Calculated properties

When TiVGe (space group I4/mmm, tetragonal) is calculated with r²SCAN+D3(BJ), the unit cell volume (12 atoms) is 176.4 Å³.

When Ta₄GeSn₃ (space group P4̄3m, cubic) is calculated with r²SCAN+rVV10, the volume of the unit cell is 231.4 Å³, the number of atoms in the cell is 8 and the volume per atom is 28.92 Å³.

When Co (space group R3̄m, rhombohedral) is calculated with r²SCAN, the unit cell volume (hexagonal axes) is 96.12 Å³ and the number of atoms in the cell is 9.

When YMgPt₂ (space group P4/mmm, tetragonal) is calculated with r²SCAN, the volume of the conventional unit cell (Z = 1) is 74.00 Å³.

We ran r²SCAN on NaV2F6 (space group Pmn21) and found that its unit cell volume (18 atoms) is 227.3 Å³.

When SrDyAlO₄ (space group I4mm, tetragonal) is calculated with r²SCAN, the volume of the conventional unit cell is 164.8 Å³ and the number of atoms in the cell is 14.

We ran PET-OMAD-S+D3(BJ) (machine-learned potential) on Li2BaCaSb2 (space group P-3m1) and found that its unit cell volume is 152.0 Å³ and its number of atoms in the cell is 6.

We ran r²SCAN+rVV10 on Zn₂SiSe₄ (space group I4̄, tetragonal) and found that its cell volume (Z = 2) is 319.5 Å³ and its volume per atom is 22.82 Å³.

When Ca₂AlNbO₆ (space group R3̄, rhombohedral) is calculated with PBEsol, the unit cell volume (hexagonal axes, 30 atoms) is 330.9 Å³ and the volume per atom is 11.03 Å³.

When iridarsenite (IrAs2) (space group P21/c) is calculated with MS2, the cell volume is 206.2 Å³, the number of atoms in the cell is 12 and the volume per atom is 17.18 Å³.

We ran PBEsol on Na₂Ga₂S₂TeSe (space group Pm, monoclinic) and found that its conventional cell volume is 213.6 Å³ and its number of formula units Z is 1.

We ran rSCAN on quartz-type AlAsO₄ and found that its volume of the conventional unit cell is 247.0 Å³ and its number of atoms in the cell is 18.

When BaAgPO₄ (space group P4̄2₁m, tetragonal) is calculated with OFR2, the cell volume V is 251.6 Å³ and the number of atoms in the cell is 14.

When LaGa₂Al₂ (space group I4/mmm, tetragonal) is calculated with r²SCAN, the unit cell volume (Z = 2) is 202.8 Å³.

When RbGdPdO₃ (space group C2/m, monoclinic) is calculated with r²SCAN, the unit cell volume (Z = 4) is 382.8 Å³.

We ran PET-OMat-S (machine-learned potential) on Cs2TeCl3I3 (space group R3m) and found that its unit-cell volume (hexagonal axes) is 1192 Å³ and its number of formula units Z is 3.

We ran PBEsol on Rh₂In₂Sn (space group P4/mbm, tetragonal) and found that its unit cell volume is 182.9 Å³ and its number of atoms in the cell is 10.

We ran SevenNet-l3i5+D3(BJ) (machine-learned potential) on Cs₃AlF₆ (space group I4/mmm, tetragonal) and found that its unit-cell volume (20 atoms) is 416.6 Å³ and its volume per atom is 20.83 Å³.

When KLaSiSe₄ (space group P2₁, monoclinic) is calculated with r²SCAN+rVV10, the cell volume (14 atoms) is 402.5 Å³.

We ran HSE06 on NbAsSe (space group Immm) and found that its cell volume V (Z = 4) is 222.9 Å³ and its volume per atom is 18.58 Å³.

When RhMoO₄ (space group Cmmm, orthorhombic) is calculated with r²SCAN+U, the volume of the unit cell is 130.3 Å³ and the number of formula units Z is 2.

When Cs₂CoGaO₄ (space group P1, triclinic) is calculated with r²SCAN+rVV10, the unit-cell volume is 280.6 Å³ and the number of atoms in the cell is 16.

We ran rigid-ion Morse (force field) on SrCaTi₂O₆ (space group Cmmm, orthorhombic) and found that its unit cell volume (20 atoms) is 234.2 Å³.

When LiBH4 (space group P42/nmc) is calculated with r²SCAN+rVV10, the unit cell volume is 89.52 Å³ and the number of formula units Z is 2.

When Ba₃In₂P₄ (space group C2/c, monoclinic) is calculated with r²SCAN, the unit cell volume is 1095 Å³ and the number of atoms in the cell is 36.

When GaAlPSb (space group Pmc2₁, orthorhombic) is calculated with SG4, the conventional cell volume is 192.6 Å³, the number of formula units Z is 2 and the volume per atom is 24.08 Å³.

When PdCu₃ (space group I4/mmm, tetragonal) is calculated with HSE06, the unit cell volume is 102.4 Å³ and the number of atoms in the cell is 8.

We ran r²SCAN+U+rVV10 on Cs3Mn2InCl9 (space group P-3m1) and found that its cell volume V (Z = 1) is 416.8 Å³ and its volume per atom is 27.79 Å³.

We ran r²SCAN on 2H-CuYO₂ and found that its volume of the unit cell is 122.6 Å³, its number of formula units Z is 2 and its volume per atom is 15.33 Å³.

When NaNi₃O₆Br (space group P3, trigonal) is calculated with r²SCAN+rVV10, the volume of the conventional unit cell (11 atoms) is 149.3 Å³.

When Ge3Si (space group Cm) is calculated with GFN1-xTB (tight binding), the conventional cell volume (24 atoms) is 570.0 Å³.

When Ge₃Sn (space group P6̄m2, hexagonal) is calculated with LDA, the cell volume is 196.2 Å³, the number of atoms in the cell is 8 and the volume per atom is 24.53 Å³.